{"compound": "Cu1 Li1 Sb2 Te4", "space_group": "R3m", "method": "r²SCAN", "density [g/cc]": 5.93, "signed distance to the hull of all other phases (positive above) [meV/atom]": 41, "cohesion energy [eV/atom]": 2.73}
{"compound": "B1 La3 O9 Te1", "space_group": "P63", "system": "electrons", "method": "r2SCAN with spin–orbit coupling", "Seebeck coefficient at 900 K and a carrier concentration of 1e+18 cm⁻³ [μV K⁻¹]": -696, "Seebeck coefficient at 900 K and a carrier concentration of 1e+19 cm⁻³ [μV K⁻¹]": -498, "Seebeck coefficient at 900 K and a carrier concentration of 1e+20 cm⁻³ [μV K⁻¹]": -301, "Seebeck coefficient at 900 K and a carrier concentration of 1e+21 cm⁻³ [μV K⁻¹]": -117}
{"compound": "Ge3 Sc1", "space_group": "Pm-3m", "method": "r²SCAN", "dNN(Sc–Ge) [Å]": 2.94}
{"compound": "Na2 O5 Si2(110) surface", "space_group": "P21/c", "system": "outermost layer O, subsurface Na2O3", "method": "r²SCAN", "vertical relaxation of surface oxygen (negative towards the centre of the slab) [Å]": -0.04}